First-principles data

| crystal | space group | functional | mobility of electrons at 900 K by AMSET [cm²/(V s)] | peak power factor with electrons at 900 K by AMSET [μW/(cm K²)] | Seebeck coefficient with 10¹⁹ electrons per cm³ at 900 K by AMSET [μV/K] | peak figure of merit with electrons at 900 K for an assumed lattice | mobility of electrons at 900 K by AMSET along the second-best axis [cm²/(V s)] | rate at which polar phonons scatter electrons in the pure crystal at 900 K [per ps] |
|---|---|---|---|---|---|---|---|---|
| CBTS | #152 | AMSET without the carriers' screening of phonons (r2SCAN's bands fitted to HSE06's, with spin-orbit coupling) | 43 | 4.5 | -255 | 0.35 | 44 | 125.7 |
| Sc2YN3 | #164 | AMSET without the carriers' screening of phonons (r2SCAN's bands fitted to HSE06's, with spin-orbit coupling) | 43 | 23.3 | -361 | 1.01 | 43 | 145.8 |
| SnGa4O8 | #12 | AMSET without the carriers' screening of phonons (r2SCAN's bands fitted to HSE06's, with spin-orbit coupling) | 17 | 2.5 | -263 | 0.18 | 17 | 338.1 |